First-principles data

crystal & space group & system & functional & remark & result & lab value \\
\hline
glassy C50Si50 (density 2.86 g/cm³) & - & - & r2SCAN+rVV10 & a learned potential made the glass; this method failed its lab check; its conductivities tend to be low & vibrational thermal conductivity at 100 K in the Allen–Feldman model 0.577 W/(m·K); vibrational thermal conductivity at 150 K in the Allen–Feldman model 0.943 W/(m·K); vibrational thermal conductivity at 200 K in the Allen–Feldman model 1.21 W/(m·K); vibrational thermal conductivity at 250 K in the Allen–Feldman model 1.39 W/(m·K); vibrational thermal conductivity at 400 K in the Allen–Feldman model 1.67 W/(m·K); vibrational thermal conductivity at 500 K in the Allen–Feldman model 1.76 W/(m·K) & - \\
Au(111) (Fm-3m) on a BiCuS2(100) (Pnma) substrate, coincidence cell 2 & - & - & r2SCAN+rVV10 & - & minimum interfacial distance 2.40 Å; interface dipole potential 1.01 eV & - \\
Co1 Ga2 Hf3 Zr3 & #189 & - & DFT-r2SCAN & - & avg. Bader vol. (Hf) 18.0 Å3; avg. Bader vol. (Zr) 17.6 Å3; avg. Bader vol. (Co) 20.6 Å3; avg. Bader vol. (Ga) 24.1 Å3 & - \\
Tl3VSe4 & I-43m & interstitial H & DFT-HSE06 & - & (1+/0) level relative to the valence band maximum 1.16 eV; (1+/0) level's depth below the conduction band minimum 1.14 eV & - \\
GaAl3N4 & Cm & C on N's site, site 2a at 0.44 0 0.76, in the growth that favours it most & r2SCAN with HSE06 band edges & - & charge-state +3 formation energy (EF at the VB maximum) 2.34 eV; charge-state 0 formation energy (EF at the VB maximum) 3.26 eV; charge-state -1 formation energy (EF at the VB maximum) 4.93 eV & - \\
Al1 B1 Cu2 S4 & #82 & Cu 2p XPS peak, reference: copper, in space group 225 & DFT-r2SCAN & - & VBM-referenced binding energy (BE) 932.40 eV; shift in binding energy -0.30 eV; initial-state CLS -1.39 eV; final-state contribution to the core-level shift 1.09 eV & - \\
Sc0.9Ga0.1TaO4 & #13 & substitutionally disordered alloy & DFT-r2SCAN & - & volume per atom 11.5 Å³ per atom & - \\
indium(III) arsenate & #141 & - & DFT-r2SCAN & - & vibrational free energy F_vib at T = 50 K 72 meV atom⁻¹; vibrational free energy F_vib at T = 100 K 71 meV atom⁻¹; vibrational free energy F_vib at T = 200 K 61 meV atom⁻¹; vibrational free energy F_vib at T = 298 K 44 meV atom⁻¹; vibrational free energy F_vib at T = 600 K -43 meV atom⁻¹; vibrational free energy F_vib at T = 1000 K -212 meV atom⁻¹ & - \\
nickel(III) oxyhydroxide & #8 & - & r2SCAN+U & - & calculated Eg (direct) 0.63 eV & - \\
pyrite-type MgTe2 & Pa-3 & I on Te's site, in the growth that favours it most & r2SCAN+rVV10 with HSE06 band edges & - & charge-state +1 formation energy (EF at the VB maximum) 0.77 eV; charge-state 0 formation energy (EF at the VB maximum) 1.25 eV; charge-state -1 formation energy (EF at the VB maximum) 2.41 eV & - \\
Ga1 O9 V3 & #15 & - & DFT-r2SCAN & - & K/μ 1.45; longitudinal speed of sound 5.20 km/s; vt 3.12 km/s; average speed of sound 3.45 km/s; Debye temperature 416 K; lower limit of lattice thermal conductivity 1.0 W/(m·K) & - \\
Al1 As3 Ga2 & #156 & neutral Al on the As site (site 5 of 6), 36-atom supercell & DFT-r2SCAN & - & calculated highest occupied to lowest unoccupied eigenvalue gap 0.000 eV & - \\
Na4SnO4 & P-1 & - & DFT-r2SCAN & - & second-order elastic constant C45 1.8 GPa; second-order elastic constant C46 0.4 GPa; second-order elastic constant C56 2.2 GPa & - \\
Ag2 Al2 Mg1 & #12 & ε_biax = +3.6% in the (001) plane & DFT-PBEsol & - & lowest q = 0 optical phonon frequency ν_opt (minus sign if imaginary) 67.92 cm⁻¹ & - \\
trirutile copper(II) tantalate & - & Ta 4f XPS peak, reference: tantalum, in space group 229 & DFT-r2SCAN & - & VBM-referenced binding energy (BE) 24.46 eV; shift in binding energy 2.86 eV; initial-state CLS 1.32 eV; final-state contribution to the core-level shift 1.55 eV & - \\
Bi1 Mn1 Pd6 & #123 & - & DFT-r2SCAN & - & volume per atom 16.0 Å³ per atom & - \\
C2H3AuClN & P21/m & at 0.5 GPa & TPSS & doubtful & effective mass of electrons 1.05 m₀ & - \\
K3LiIrO4 & C2/c & - & DFT-HSE06 & - & calculated Eg (direct) 2.57 eV & - \\
Co1 Dy1 Si2 & #63 & - & DFT-r2SCAN & - & avg. Im ε_inter for λ from 800 to 2500 nm 24 & - \\
Ba1 Mn1 S3 Sr1 & #62 & 600 K & r2SCAN+rVV10 & - & lattice thermal conductivity κL 0.97 W/(m·K); isotopically pure lattice thermal conductivity 0.97 W/(m·K); polycrystalline lattice thermal conductivity (100 nm grain size) 0.86 W/(m·K); lattice thermal diffusivity 0.60 mm²/s; CV 1.61 MJ/(m³ K); heat-capacity-weighted phonon–phonon linewidth in per cent of frequency 4.2 & - \\
Cu3 S4 Sb1 & #215 & -2.4% strain applied along the [111] axis & r2SCAN+rVV10 & - & calculated band gap 0.00 eV & unstrained Cu3 S4 Sb1 (famatinite, I-42m): band gap = 0.74 eV (298 K) \\
As1 Cd1 F6 K1 & #149 & - & r2SCAN+SOC & - & r2SCAN band gap with spin-orbit coupling 4.60 eV & - \\
CsMgZnCl5 & C2/c & - & r2SCAN+rVV10 & - & energy above the hull (EAH) 46 meV atom⁻¹; cohesion energy 3.31 eV per atom; density ρ 3.03 g/cm3 & - \\
TiB2(10-11) (P6/mmm) on a NiSi(001) (Pnma) substrate & - & - & r2SCAN+rVV10 & - & interfacial work of separation 3.49 J m⁻²; minimum interfacial distance 2.03 Å; contact potential Vc -0.0235 eV & - \\